Simulation summary

crystal, symmetry, system, functional, remark, result
CsLaPbF6, P321, P3 order with 40% unlike pairs, PBEsol, doubtful, orientationally averaged effective hole mass (harmonic average) 3.744 m_0
K2TiWN4, "I-4, No. 82", -, r2SCAN, -, orientationally averaged effective hole mass (harmonic average) 0.896 m_0
CaNbNO2, "P4mm, No. 99", -, PBEsol, -, orientationally averaged effective hole mass (harmonic average) 0.615 m_0; Hill shear modulus 46.17 GPa; VRH-averaged elastic modulus E 120.4 GPa; C11 252.3 GPa; C12 62.42 GPa
TiSi4C5, "R3m, No. 160", -, PBEsol, -, orientationally averaged effective hole mass (harmonic average) 0.734 m_0; Hill shear modulus 87.51 GPa; VRH-averaged elastic modulus E 230.3 GPa; C11 427.3 GPa; C12 114.5 GPa